Simulation summary

Calculations on InSr3O [C2/m] with r2SCAN+rVV10 yield a magnetic moment of 0.52 μB per formula unit.

Calculations on perovskite OsNaO3 with rev-vdW-DF2 (remark: in its own antiferromagnetic order) yield a magnetic moment of 0.00 μB per formula unit.

With r2SCAN, we obtain for Al4Pt2Co [R-3m] a magnetic moment of 0.00 μB per formula unit.

With r2SCAN, we obtain for LaPbSbO6 [P6322] a magnetic moment of 0.00 μB per formula unit.

Calculations on V2Cs2HF5 [Ama2] with r2SCAN+U yield a magnetic moment of 0.00 μB per formula unit.

With PBEsol, we obtain for Zn2Pd9Fe [P4/mmm] (remark: another spin order may be lower) a magnetic moment of 4.01 μB per formula unit.

Calculations on PtMnAs [F-43m] with PBE yield a magnetic moment of 4.00 μB per formula unit.

With r2SCAN+U, we obtain for Cu2B2O5 [C2/m] a magnetic moment of 0.00 μB per formula unit.

Calculations on Sn2Br3Cl3 [R3] with r2SCAN+rVV10 yield a magnetic moment of 0.00 μB per formula unit.

Calculations on Tl4RbBr5 [Cmcm] with rev-vdW-DF2 yield a magnetic moment of 0.00 μB per formula unit.

With r2SCAN+rVV10, we obtain for BiY3O6 [R-3] a magnetic moment of 0.00 μB per formula unit.

Calculations on RuSiO4 [Pmma] with r2SCAN yield a magnetic moment of 0.00 μB per formula unit.

Calculations on PtCa4O6 [R-3c] with r2SCAN yield a magnetic moment of 0.00 μB per formula unit.

Calculations on Zn2Co5Fe [I4/mmm] with r2SCAN (remark: another spin order may be lower) yield a magnetic moment of 10.94 μB per formula unit.

Calculations on Y5La4Ba [P-6m2] with PBE yield a magnetic moment of 0.32 μB per formula unit.

With r2SCAN+rVV10, we obtain for AlH2AsO5 [Cm] a magnetic moment of 0.00 μB per formula unit.